First-principles data

formula & symmetry & case & method & remark & result \\
\hline
La2Mg4IrCu & Amm2 & - & r2SCAN meta-GGA & - & elastic stiffness C44 21.0 GPa; elastic stiffness C55 34.3 GPa; elastic stiffness C66 51.4 GPa \\
Pt6CuZn3 & P2_1/m & - & r2SCAN meta-GGA & - & plasma frequency 3.09 eV; square root of the mean-square Fermi velocity 3.10 ×10⁵ m/s; product of resistivity and mean free path 18.7 ×10⁻¹⁶ Ω m²; plasma frequency along the direction where it is lowest 2.55 eV; maximum Drude plasma frequency 3.47 eV; ρ_0λ along the best axis 15.2 ×10⁻¹⁶ Ω m² \\
RhCu8 & I4/mmm & - & r2SCAN meta-GGA & - & resistivity ρ_a at T = 300 K 4.4 μΩ-cm; ρ_c(300 K) 4.7 μΩ-cm \\
GaVO4 & Cmcm & - & DD-PBE0 & - & theoretical band gap E_g 5.43 eV \\
Hf4Ru & I4/m & - & r2SCAN meta-GGA & - & lowest optical phonon frequency at Γ (imaginary shown as negative) 52.43 cm⁻¹ \\
Sn(S1−xTex)2 (x = 0.0555) & P-3m1 & randomly substituted solid solution & r2SCAN+rVV10 & - & enthalpy of mixing 10.7 meV atom⁻¹; alloy interaction parameter 0.307 eV per shared site; ρ_calc 4.50 g/cc; relative excess volume V^E/V_Vegard 1.1 % \\
V2O3F2 & P-1 & - & r2SCAN+U & - & bulk modulus divided by modulus of rigidity 1.35; compressional wave velocity 6.06 km s⁻¹; transverse wave speed c_T 3.69 km s⁻¹; average speed of sound 4.08 km s⁻¹; characteristic Debye temperature Θ 551 K; minimum lattice thermal conductivity κ_min 1.5 W m⁻¹ K⁻¹ \\
Ti3C2O & C2/m & - & r2SCAN meta-GGA & - & electrical resistivity at 300 K 18.0 μΩ-cm \\
W2SeS3 & Pm & interstitial H, in the growth that favours it most & r2SCAN+rVV10 with HSE06 band edges & - & defect formation energy ΔH_D,q (q = +1, E_F = E_V) 1.30 eV; defect formation energy ΔH_D,q (q = 0, E_F = E_V) 2.35 eV; defect formation energy ΔH_D,q (q = -1, E_F = E_V) 3.64 eV \\
MnFeGe2 & P2_1 & - & r2SCAN meta-GGA & - & theoretical band gap E_g 0.00 eV \\
V6CSb2Te2 & R-3m & (11-20) surface & DFT (PBEsol) & - & work function φ 3.82 eV \\
La2RhCuZn4 & Amm2 & - & r2SCAN meta-GGA & - & reflectivity for light of wavelength 450 nm 55 %; reflectivity for light of wavelength 550 nm 57 %; reflectivity for light of wavelength 633 nm 54 %; reflectivity for light of wavelength 650 nm 54 % \\
Sr3AlSn2 & Pnma & - & r2SCAN meta-GGA & - & mean Bader charge on strontium atoms 1.32 e; mean Bader charge on aluminum atoms 0.09 e; mean Bader charge on tin atoms -2.03 e \\
NiZnAl4(110) surface & I4/mcm & nonmagnetic calculation & r2SCAN meta-GGA & - & γ_surf 1.18 J m⁻² \\
CsK2CdH5 & I4/mcm & - & r2SCAN meta-GGA & - & formation energy per atom -0.25 eV atom⁻¹ \\
C4H10Bi & P2_1/c & - & r2SCAN+rVV10 & - & distance to the convex hull 133 meV atom⁻¹; cohesive energy E_c 3.86 eV atom⁻¹; ρ_calc 3.09 g/cc; E_form (SOC) -0.073 eV atom⁻¹ \\
La2FeC4 & Ibam & - & r2SCAN meta-GGA & - & logarithmic derivative of the magnetic moment with respect to volume 2.28; K 104 GPa \\
Y6Zn5Ga & Cmmm & - & r2SCAN meta-GGA & - & distance between the nearest yttrium and zinc atoms 3.04 Å; distance between the nearest yttrium and gallium atoms 3.09 Å \\
BaYAgSe3 & Cmcm & Zr on Y's site & HSE06 hybrid DFT & further charges may be stable & trap level E_t − E_v (+/0) 1.53 eV; trap depth E_c − E_t (+/0) 0.55 eV \\
GeVO4 & Cmmm & - & r2SCAN meta-GGA & - & site magnetic moment (max.) 0.76 Bohr magnetons; J_s 0.00 T; energy by which FM order is favored over the best competing order -24 meV per magnetic atom \\
Hf8RuTe6 & Pmmn & - & r2SCAN meta-GGA & metallic, and in good metals electrons carry most of the heat & bulk modulus divided by modulus of rigidity 1.68; compressional wave velocity 3.41 km s⁻¹; transverse wave speed c_T 1.97 km s⁻¹; average speed of sound 2.18 km s⁻¹; characteristic Debye temperature Θ 221 K; minimum lattice thermal conductivity κ_min 0.47 W m⁻¹ K⁻¹ \\
Sc5Ni4Pt & P4/mmm & - & r2SCAN meta-GGA & - & interband ε_2 at 3 eV 10; interband ε_2 at 5 eV 12 \\
Zn2PN3 (100) (Cmc2_1)/TlCl (110) (Pm-3m) heterojunction & - & - & r2SCAN+rVV10 with HSE06 band edges & - & valence band step from the substrate to the film -0.03 eV; conduction band step from the substrate to the film 1.92 eV \\
BaMoO3 (100) (Pm-3m) on top of VN (100) (Fm-3m) & - & - & r2SCAN+rVV10 & - & separation work 3.54 J m⁻²; d_min (film–substrate) 1.98 Å; work function of the film minus that of the substrate -0.457 eV \\